DFT results

HfBeB (Pmmm); r2SCAN; volume of the conventional unit cell (6 atoms): 67.68 Å³
PdNi2AgSn2 (Cmmm); PET-OMat-S (machine-learned potential); volume of the conventional unit cell (Z = 2): 219.8 Å³; volume per atom: 18.32 Å³
Ba3ZnO4 (R-3c); r2SCAN+rVV10; volume of the conventional unit cell (hexagonal axes): 880.8 Å³; number of formula units Z: 6
NiPdAuZn3 (I4/mmm); PBEsol; volume of the conventional unit cell (Z = 4): 323.6 Å³; volume per atom: 13.48 Å³
LaRe2SiC (Cmcm); SevenNet-l3i5 (machine-learned potential); volume of the conventional unit cell: 331.7 Å³; number of atoms in the cell: 20
Pt6In8Si (R-3); AM05; volume of the conventional unit cell (hexagonal axes): 873.3 Å³; number of formula units Z: 3; volume per atom: 19.41 Å³
Ca5Rh9Pb2B2 (P-6m2); r2SCAN; volume of the conventional unit cell: 314.6 Å³; number of formula units Z: 1; volume per atom: 17.48 Å³
C15H13BrN2O (P21); r2SCAN+rVV10; volume of the conventional unit cell (Z = 2): 653.4 Å³